DFT results

Ga3AlP3As [Pmm2], (100) surface, 9.7 Å film
functional: r2SCAN+SOC
remark: doubtful: it includes the strain energy of another functional's geometry
surface energy per unit area: 0.9 J m-2

Zn₄CdTe₅(100) slab [I4̄], slab thickness = 9.7 Å
functional: r2SCAN+D3(BJ)+SOC
remark: doubtful: it includes the strain energy of another functional's geometry
surface energy per unit area: 0.7 J m-2

Ru3Sn7 [Im-3m], (100) surface, ending in half a plane of Sn over RuSn4
functional: r²SCAN
surface energy per unit area: 1.3 J m-2

V₂Ti₂C₃(201) slab [C2/m]
functional: PBEsol
surface energy per unit area: 2.7 J m-2

SrZn2Sb2 [P-3m1], (0001) surface
functional: r²SCAN
surface energy per unit area: 0.3 J m-2

HfZrSn2S8 [I-4m2], (100) surface, 12.5 Å film
functional: r2SCAN+D3(BJ)-ATM
surface energy per unit area: 0.4 J m-2

larnite (Ca₂SiO₄), (010)-oriented surface, terminated by a half layer of Ca₂O₂, with CaO₂, Si, 2 O, Si, CaO₂ and Ca₂O₂ beneath
functional: r²SCAN
surface energy per unit area: 1.0 J m-2

AuCu3-type Pd₃Y(111) slab, slab thickness = 4.7 Å
functional: PBEsol
surface energy per unit area: 1.5 J m-2

ZnHg₃Te₄(102) slab [I4̄2m]
functional: r²SCAN
surface energy per unit area: 0.2 J m-2

Ga₄Ca₃(101) slab [Immm], terminated by a half layer of Ca, with Ca and Ga beneath
functional: r²SCAN
surface energy per unit area: 0.9 J m-2

cubic FeGe(100) slab, Ge-terminated, with Fe beneath
functional: r²SCAN
surface energy per unit area: 1.3 J m-2

Sc₃ON(21̄1̄3) slab [R3̄]
functional: r²SCAN
surface energy per unit area: 1.4 J m-2

V₄Nb₄Sr₅Na₃O₂₄(221̄) slab [C2]
functional: r²SCAN
surface energy per unit area: 1.1 J m-2

AlSc₅(010) slab [Cmmm], Sc-terminated, with Sc and ScAl beneath
functional: r²SCAN
surface energy per unit area: 1.3 J m-2

MoZn2 [P63/mmc], (10-10) surface, another cut
functional: r²SCAN
surface energy per unit area: 2.1 J m-2

HfCa₂O₄(130) slab [Pbam]
functional: r²SCAN
surface energy per unit area: 1.3 J m-2